{"compound": "InCu4Ca", "space_group": "F-43m", "method": "WC", "cell volume V (24 atoms) [Å³]": 365.7}
{"compound": "Al3Co9Ti4", "space_group": "I4/mmm", "method": "r2SCAN", "cell volume V (32 atoms) [Å³]": 394.6, "volume per atom [Å³]": 12.33}
{"compound": "CaWMo2S4", "space_group": "P-1", "method": "r2SCAN+rVV10", "cell volume V (Z = 2) [Å³]": 303.7}
{"compound": "α-quartz SiO2", "space_group": "P3121", "method": "r2SCAN", "cell volume V [Å³]": 113.6, "number of atoms in the cell": 9}
{"compound": "Nb3Ta8", "space_group": "C2/m", "method": "SevenNet-l3i5 (machine-learned potential)", "cell volume V [Å³]": 402.9, "number of formula units Z": 2}
{"compound": "Tl2CdSiTe4", "space_group": "I-42m", "method": "HSE06", "cell volume V (16 atoms) [Å³]": 523.2, "volume per atom [Å³]": 32.70}
{"compound": "SnO2", "space_group": "Pbca", "method": "PET-MAD-S 1.6 (machine-learned potential)", "cell volume V (24 atoms) [Å³]": 303.8}
{"compound": "WLi2F6", "space_group": "P-31m", "method": "r2SCAN+U", "cell volume V (9 atoms) [Å³]": 95.94}
{"compound": "Cs4H4Se3SO16", "space_group": "P1", "method": "PBEsol", "cell volume V [Å³]": 481.1, "number of formula units Z": 1}
{"compound": "Ag2ZrP2", "space_group": "P-3m1", "method": "PET-OMat-S (machine-learned potential)", "cell volume V (5 atoms) [Å³]": 92.86}
{"compound": "In3AlS4Se2", "space_group": "Cm", "method": "PBEsol", "cell volume V [Å³]": 574.2, "number of atoms in the cell": 20}
{"compound": "BiSb3S2Te4", "space_group": "R3m", "method": "PET-OMat-S+D3(BJ) (machine-learned potential)", "cell volume V (hexagonal axes) [Å³]": 889.4, "number of formula units Z": 3}
{"compound": "Sc2TeS", "space_group": "R3m", "method": "PET-OMat-S (machine-learned potential)", "cell volume V (hexagonal axes) [Å³]": 255.5, "number of formula units Z": 3}
{"compound": "PbSn4Se5", "space_group": "I4/m", "method": "r2SCAN", "cell volume V [Å³]": 553.0, "number of atoms in the cell": 20}
{"compound": "BiCdO2I", "space_group": "I4mm", "method": "r2SCAN+D4", "cell volume V [Å³]": 205.4, "number of formula units Z": 2}
{"compound": "Ti2N2O", "space_group": "Cmc2_1", "method": "SevenNet-0 (machine-learned potential)", "cell volume V (20 atoms) [Å³]": 329.8}